{"compound": "Ca₂Co₂CP₂", "space_group": "C2/m", "method": "r²SCAN", "convex hull distance ΔE_hull [meV/atom]": 112, "atomization energy per atom [eV per atom]": 4.68, "DOS at the Fermi level [per eV per atom]": 0.38, "band-structure Sommerfeld coefficient γ_band [mJ/(mol K²)]": 6.23, "crystal density [g/cc]": 4.16}
{"compound": "HfMnZn4", "space_group": "F-43m", "method": "r²SCAN", "convex hull distance ΔE_hull [meV/atom]": 53, "atomization energy per atom [eV per atom]": 2.73, "DOS at the Fermi level [per eV per atom]": 0.41, "band-structure Sommerfeld coefficient γ_band [mJ/(mol K²)]": 5.82, "crystal density [g/cc]": 9.18, "SOC-corrected formation energy [eV per atom]": -0.146}
{"compound": "Y-Ir-Cu-Ga compound Y₂Ir₄CuGa₃", "space_group": "P-4m2", "method": "r²SCAN", "convex hull distance ΔE_hull [meV/atom]": 62, "atomization energy per atom [eV per atom]": 5.60, "DOS at the Fermi level [per eV per atom]": 0.41, "band-structure Sommerfeld coefficient γ_band [mJ/(mol K²)]": 9.7, "crystal density [g/cc]": 11.54, "SOC-corrected formation energy [eV per atom]": -0.672}
{"compound": "Y₂RhSi₂ (yttrium rhodium silicide)", "space_group": "C2/m", "method": "r²SCAN", "convex hull distance ΔE_hull [meV/atom]": 0.0, "atomization energy per atom [eV per atom]": 5.64, "DOS at the Fermi level [per eV per atom]": 0.40, "band-structure Sommerfeld coefficient γ_band [mJ/(mol K²)]": 4.70, "crystal density [g/cc]": 5.70}
{"compound": "Mg-Al compound Mg₁₈Al₁₁", "space_group": "Cm", "method": "r²SCAN", "convex hull distance ΔE_hull [meV/atom]": 7, "atomization energy per atom [eV per atom]": 2.43, "DOS at the Fermi level [per eV per atom]": 0.30, "band-structure Sommerfeld coefficient γ_band [mJ/(mol K²)]": 20.6, "crystal density [g/cc]": 2.11}
{"compound": "Ca2PdAl7", "space_group": "P-4m2", "method": "r²SCAN", "convex hull distance ΔE_hull [meV/atom]": 77, "atomization energy per atom [eV per atom]": 3.72, "DOS at the Fermi level [per eV per atom]": 0.31, "band-structure Sommerfeld coefficient γ_band [mJ/(mol K²)]": 7.3, "crystal density [g/cc]": 3.09}
{"compound": "CsPdHg3", "space_group": "Pm-3m", "method": "r²SCAN", "convex hull distance ΔE_hull [meV/atom]": 0.0, "atomization energy per atom [eV per atom]": 1.55, "DOS at the Fermi level [per eV per atom]": 0.36, "band-structure Sommerfeld coefficient γ_band [mJ/(mol K²)]": 4.20, "crystal density [g/cc]": 8.94, "SOC-corrected formation energy [eV per atom]": -0.334}
{"compound": "Ca-Y-Zn compound CaY₂Zn₃", "space_group": "P4/mmm", "method": "r²SCAN", "convex hull distance ΔE_hull [meV/atom]": 12, "atomization energy per atom [eV per atom]": 2.80, "DOS at the Fermi level [per eV per atom]": 0.70, "band-structure Sommerfeld coefficient γ_band [mJ/(mol K²)]": 9.84, "crystal density [g/cc]": 4.94}
{"compound": "Ti₃Co₂Si₃ (titanium cobalt silicide)", "space_group": "Cmcm", "method": "r²SCAN", "convex hull distance ΔE_hull [meV/atom]": 37, "atomization energy per atom [eV per atom]": 5.42, "DOS at the Fermi level [per eV per atom]": 0.63, "band-structure Sommerfeld coefficient γ_band [mJ/(mol K²)]": 11.76, "crystal density [g/cc]": 5.33}
{"compound": "Sc-Ga compound Sc₃Ga₅", "space_group": "Pnma", "method": "r²SCAN", "convex hull distance ΔE_hull [meV/atom]": 0.0, "atomization energy per atom [eV per atom]": 3.94, "DOS at the Fermi level [per eV per atom]": 0.46, "band-structure Sommerfeld coefficient γ_band [mJ/(mol K²)]": 8.72, "crystal density [g/cc]": 5.56}
{"compound": "ScHf2Ga2", "space_group": "P4/mbm", "method": "r²SCAN", "convex hull distance ΔE_hull [meV/atom]": 55, "atomization energy per atom [eV per atom]": 5.00, "DOS at the Fermi level [per eV per atom]": 0.69, "band-structure Sommerfeld coefficient γ_band [mJ/(mol K²)]": 8.15, "crystal density [g/cc]": 9.26, "SOC-corrected formation energy [eV per atom]": -0.516}
{"compound": "LaAuGe₃ (lanthanum gold germanide)", "space_group": "Cmcm", "method": "r²SCAN", "convex hull distance ΔE_hull [meV/atom]": 119, "atomization energy per atom [eV per atom]": 4.27, "DOS at the Fermi level [per eV per atom]": 0.37, "band-structure Sommerfeld coefficient γ_band [mJ/(mol K²)]": 4.40, "crystal density [g/cc]": 8.60, "SOC-corrected formation energy [eV per atom]": -0.480}
{"compound": "Zr₄AlGe (zirconium aluminum germanide)", "space_group": "P4/mcc", "method": "r²SCAN", "convex hull distance ΔE_hull [meV/atom]": 21, "atomization energy per atom [eV per atom]": 5.62, "DOS at the Fermi level [per eV per atom]": 0.75, "band-structure Sommerfeld coefficient γ_band [mJ/(mol K²)]": 10.62, "crystal density [g/cc]": 6.27}
{"compound": "MoFePt2", "space_group": "I4/mmm", "method": "r²SCAN", "convex hull distance ΔE_hull [meV/atom]": 79, "atomization energy per atom [eV per atom]": 5.68, "DOS at the Fermi level [per eV per atom]": 0.56, "band-structure Sommerfeld coefficient γ_band [mJ/(mol K²)]": 5.28, "crystal density [g/cc]": 15.49, "SOC-corrected formation energy [eV per atom]": -0.257}
{"compound": "Sc₆PS₄", "space_group": "Cmcm", "method": "r²SCAN", "convex hull distance ΔE_hull [meV/atom]": 30, "atomization energy per atom [eV per atom]": 5.43, "DOS at the Fermi level [per eV per atom]": 0.53, "band-structure Sommerfeld coefficient γ_band [mJ/(mol K²)]": 13.8, "crystal density [g/cc]": 3.56}
{"compound": "NdGa2", "space_group": "P6/mmm", "observed": "Sommerfeld coefficient = 150 mJ/(mol K²)", "method": "r²SCAN", "convex hull distance ΔE_hull [meV/atom]": 0.0, "DOS at the Fermi level [per eV per atom]": 0.40, "band-structure Sommerfeld coefficient γ_band [mJ/(mol K²)]": 2.82, "crystal density [g/cc]": 6.99}
{"compound": "Y-Pd-Cu compound Y₄Pd₁₂Cu", "space_group": "Im-3m", "method": "r²SCAN", "convex hull distance ΔE_hull [meV/atom]": 29, "atomization energy per atom [eV per atom]": 4.89, "DOS at the Fermi level [per eV per atom]": 0.27, "band-structure Sommerfeld coefficient γ_band [mJ/(mol K²)]": 10.7, "crystal density [g/cc]": 9.59}
{"compound": "Zr-Sn-Bi compound Zr₆SnBi₂", "space_group": "P-62m", "method": "r²SCAN", "convex hull distance ΔE_hull [meV/atom]": 9, "atomization energy per atom [eV per atom]": 5.12, "DOS at the Fermi level [per eV per atom]": 0.27, "band-structure Sommerfeld coefficient γ_band [mJ/(mol K²)]": 5.67, "crystal density [g/cc]": 8.43, "SOC-corrected formation energy [eV per atom]": -0.437}
{"compound": "V-W-Cr compound V₄WCr₃", "space_group": "Pmmm", "method": "r²SCAN", "convex hull distance ΔE_hull [meV/atom]": 56, "atomization energy per atom [eV per atom]": 4.61, "DOS at the Fermi level [per eV per atom]": 0.89, "band-structure Sommerfeld coefficient γ_band [mJ/(mol K²)]": 16.80, "crystal density [g/cc]": 8.58, "SOC-corrected formation energy [eV per atom]": 0.033}
{"compound": "Mg₃Pd₂₀Si₆ (magnesium palladium silicide)", "space_group": "Fm-3m", "method": "r²SCAN", "convex hull distance ΔE_hull [meV/atom]": 6, "atomization energy per atom [eV per atom]": 4.63, "DOS at the Fermi level [per eV per atom]": 0.36, "band-structure Sommerfeld coefficient γ_band [mJ/(mol K²)]": 24.6, "crystal density [g/cc]": 8.98}
{"compound": "MnAu5Al2", "space_group": "Pbam", "method": "r²SCAN", "convex hull distance ΔE_hull [meV/atom]": 66, "atomization energy per atom [eV per atom]": 3.72, "DOS at the Fermi level [per eV per atom]": 0.23, "band-structure Sommerfeld coefficient γ_band [mJ/(mol K²)]": 4.24, "crystal density [g/cc]": 13.71, "SOC-corrected formation energy [eV per atom]": -0.290}
{"compound": "Ti-Mn-Rh-Al compound Ti₃MnRh₂Al₃", "space_group": "P-62m", "method": "r²SCAN", "convex hull distance ΔE_hull [meV/atom]": 74, "atomization energy per atom [eV per atom]": 4.98, "DOS at the Fermi level [per eV per atom]": 0.46, "band-structure Sommerfeld coefficient γ_band [mJ/(mol K²)]": 9.72, "crystal density [g/cc]": 6.15}
{"compound": "Ir-Pt-Al compound IrPt₂Al₃", "space_group": "P4/mmm", "method": "r²SCAN", "convex hull distance ΔE_hull [meV/atom]": 87, "atomization energy per atom [eV per atom]": 5.88, "DOS at the Fermi level [per eV per atom]": 0.30, "band-structure Sommerfeld coefficient γ_band [mJ/(mol K²)]": 4.32, "crystal density [g/cc]": 13.02, "SOC-corrected formation energy [eV per atom]": -0.967}
{"compound": "Ta-Al compound Ta₁₁Al₄", "space_group": "P2/m", "method": "r²SCAN", "convex hull distance ΔE_hull [meV/atom]": 26, "atomization energy per atom [eV per atom]": 7.01, "DOS at the Fermi level [per eV per atom]": 0.64, "band-structure Sommerfeld coefficient γ_band [mJ/(mol K²)]": 22.6, "crystal density [g/cc]": 13.42, "SOC-corrected formation energy [eV per atom]": -0.225}